r2SCAN+U run on orthorhombic MgMnO3 (No. 62), T/K = 600 finished: a-axis lattice thermal conductivity = 3.8 W/m·K, κ_L along b = 4.3 W/m·K, lattice thermal conductivity along [001] = 3.6 W/m·K
r2SCAN shifted to the HSE06 gap run on monoclinic Na3Pb2NbS6 (No. 12) finished: refractive index n (λ → ∞) = 3.27, clamped-ion dielectric permittivity ε(∞) = 10.7, refractive index at 589 nm = 1.97, Δn(λ → ∞) = 1.013, optical anisotropy Δn (589 nm) = 1.281, absorption threshold for vertical transitions at α = 1 μm⁻¹ = 1.25 eV
HSE12s+SOC run on tetragonal ordered Sr0.5Ca0.5IrSi (No. 99) finished: calculated energy gap = 0.0 eV
r2SCAN+rVV10 run on monoclinic InHF (No. 12) finished: average Bader charge of In = 0.82 e, average Bader charge of H = -0.01 e, average Bader charge of F = -0.81 e
r2SCAN+rVV10 run on amorphous Si11Ge5Se61Te23 (remark: a learned potential made the glass) finished: density ρ = 4.347 g/cc, E = 13.927 GPa, average atomic coordination = 2.360, average bond length = 2.430 angstrom, ΔE_f = -0.114 eV atom⁻¹
r2SCAN shifted to the HSE06 gap run on Cu2HfSe2S (C2/m) finished: index of refraction at 19° to the a-axis for a wavelength of 589 nm = 3.29, refractive index n along [010] at λ = 589 nm = 3.36, refractive index at 589 nm at 25° to the c axis = 3.60
r²SCAN run on monoclinic Hf4GeP7 (No. 6) finished: 5d orbital population per Hf atom (occupied states) = 3.1, occupied Hf 5d band centre relative to E_F = -3.60 eV, 4s orbital population per Ge atom (occupied states) = 1.3, occupied Ge 4s band centre relative to E_F = -8.84 eV, 4p orbital population per Ge atom (occupied states) = 2.7, 3p orbital population per P atom (occupied states) = 3.6
LAK run on orthorhombic CuAlSTe (No. 24) (remark: doubtful: it includes the strain energy of another functional's geometry) finished: enthalpy of formation = -0.6 eV atom⁻¹
r²SCAN run on orthorhombic Y2Rh3Ge5 (No. 72) finished: calculated energy gap = 0.0 eV
r2SCAN with HSE06 band edges run on RhSb2 (P21/c), Sb vacancy, site 4e at 0.35 0.64 0.13 (remark: further charges may be stable) finished: acceptor ionization energy (0/-1) = 0.01 eV, E_c − ε(0/-1) = 0.10 eV
r2SCAN + spin-orbit coupling run on hexagonal LuGaO3 (No. 194), electrons finished: Seebeck coefficient at 300 K and a carrier concentration of 1e+18 cm⁻³ = -354 μV K⁻¹, Seebeck coefficient at 300 K and a carrier concentration of 1e+19 cm⁻³ = -168 μV K⁻¹, Seebeck coefficient at 300 K and a carrier concentration of 1e+20 cm⁻³ = -50 μV K⁻¹
r2SCAN+rVV10 run on monoclinic Ba8Rh2Pt (No. 12) finished: rigidity modulus = 5.5 GPa, E = 14.3 GPa, Poisson ratio = 0.31, density ρ = 4.89 g/cc, incompressibility K = 11.9 GPa, universal elastic anisotropy index = 2.3